First-principles data

In3Ni2Mn (P4/mmm)
functional: optPBE-vdW
net moment: 0.00 μB per formula unit

HfB2O5 (P21/c)
functional: r²SCANh
net moment: 0.00 μB per formula unit

CaGeP2S6 (P21)
functional: r²SCAN+rVV10
net moment: 0.00 μB per formula unit

Fe2BeSe4 (I-4)
functional: r²SCAN+rVV10
net moment: 0.00 μB per formula unit

NdRhSi (P4/nmm)
functional: r2SCAN meta-GGA
remark: 4f moments left out
net moment: 0.27 μB per formula unit

orthorhombic NbO5P (Pnma)
functional: r2SCAN meta-GGA
net moment: 0.00 μB per formula unit

Co3V4LuO12 (C2/m)
functional: r2SCAN meta-GGA
remark: another spin order may be lower
net moment: 2.12 μB per formula unit

Na2InBi (Fm-3m)
functional: r²SCAN+rVV10
net moment: 0.00 μB per formula unit